crystal  space group  method  result
La2Fe2Zn3Sn intermetallic  Cmcm  DFT-PBE  unit cell volume (Z = 4) 677.1 Å³; volume per atom 21.16 Å³
Sb8Se5STe6  Cm  MACE-MPA-0+D3(BJ) (machine-learned potential)  cell volume 1139 Å³; number of formula units Z 2
hcp Pt  P63/mmc  SevenNet-l3i5 (machine-learned potential)  unit cell volume (2 atoms) 31.58 Å³
Hf3Zr3Al2  R32  DFT-r2SCAN  unit cell volume (hexagonal axes) 501.4 Å³; number of atoms in the cell 24
aluminum yttrium bismuth oxide Al2YBiO6  Cm  DFT-r2SCAN  unit cell volume 231.4 Å³; number of atoms in the cell 20
hexagonal germanium dioxide  -  rigid-ion Morse (force field)  cell volume (Z = 3) 149.6 Å³
TiW intermetallic  Cmmm  revPBE  volume of the unit cell (4 atoms) 65.71 Å³
A15 tungsten  -  PET-OMAD-S (machine-learned potential)  unit-cell volume 127.5 Å³; number of atoms in the cell 8